DFT results

Crystal	Space group	Theory	Vibrational entropy at 50 K [J/(mol K)]	Vibrational entropy at 100 K [J/(mol K)]	Vibrational entropy at 200 K [J/(mol K)]	Vibrational entropy at 298 K [J/(mol K)]	Vibrational entropy at 600 K [J/(mol K)]	Vibrational entropy at 1000 K [J/(mol K)]
CaGeSeO6	P-31c, no. 163	DFT (r2SCAN)	6.3	27.9	83.7	138.6	266.4	373.5
NbS2F2	P-1	r2SCAN+rVV10	7.5	26.5	71.0	109.0	187.5	249.5
BiGa2Se4	P4/nnc	r2SCAN+rVV10	44.1	109.9	207.9	272.3	391.3	479.5
Sr3Cu2O5	Immm, no. 71	DFT (r2SCAN)	13	59	160	240	400	524
(NH4)2SrFe(CN)6·2H2O	C2/c	r2SCAN+rVV10	48	144	327	477	801	1086
ZnBeSi2N4	I-4, no. 82	DFT (r2SCAN)	1.6	11.2	44.0	80.8	182.4	274.4
Gd2Ge2O7	P41212	DFT (r2SCAN)	16	62	154	230	393	525
Sr2NdSbO6	P2_1/c, no. 14	DFT (r2SCAN)	19	68	162	237	393	515